Simulation summary

r2SCAN+rVV10 gives Cs4VS4 [P42/nmc] a density of 3.66 g/cm³, an energy above competing phases of -3 meV/atom and a cohesive energy of 3.64 eV/atom.
r²SCAN gives TiMo3N4 [P-6m2] a density of 8.20 g/cm³, a cohesive energy of 5.94 eV/atom and a states at Fermi level of 0.33 per eV per atom.
r2SCAN+rVV10 predicts that CaSn4Te5 [Immm] (at 300 K) has a median speed (heat carriers along the best direction) of 1.3 km/s and a median lifetime (heat carriers along the best direction) of 1.7 ps.
r2SCAN+rVV10 gives C13H13N3O2 [P2_1, No. 4] an energy above hull of 284 meV/atom, a cohesive energy of 4.93 eV/atom and a density of 1.42 g/cm³.
PET-MAD-S 1.6 (machine-learned potential) predicts that ordered Cd0.75Hg0.25O [Pm-3m, No. 221] has a lowest optical phonon at the zone centre (negative if imaginary) of 80.05 cm⁻¹.
r²SCAN gives La3Rh2Ge7 [Cmmm, No. 65] a mean interband ε2 from 800 to 2500 nm of 33.
B3LYP predicts that AgCuIn2Te4 [I-42m, No. 121] ((001) plane strained biaxially by +2%) has a calculated smallest direct gap of 0.785 eV.
r²SCAN gives Pd3Ga [Pm-3m, No. 221] a lowest optical phonon at the zone centre (negative if imaginary) of 107.2 cm⁻¹.
r²SCAN gives Sr2YAgS4 [P2/m, No. 10] a gap slope with pressure of -58.4 meV/GPa, a calculated gap slope with log volume of 3.59 eV, a calculated least direct gap slope with log volume of 2.57 eV and a hydrostatic bulk modulus of 61.5 GPa.
HSE06+D3 predicts that CsZn2AlTe4 [C222_1, No. 20] has a formation energy of -0.70 eV per atom.
r²SCAN predicts that PbIn2S4 [Pnma, No. 62] has a static dielectric constant of 50.8.
r²SCAN predicts that PrCl2F [P63/mmc] has a rms displacement along one axis (F, 0 K) of 6.3 pm, a rms displacement along one axis (F, 300 K) of 13.1 pm, a rms displacement along one axis (Cl, 0 K) of 5.9 pm, a rms displacement along one axis (Cl, 300 K) of 13.0 pm, a rms displacement along one axis (Pr, 0 K) of 3.7 pm and a rms displacement along one axis (Pr, 300 K) of 10.5 pm.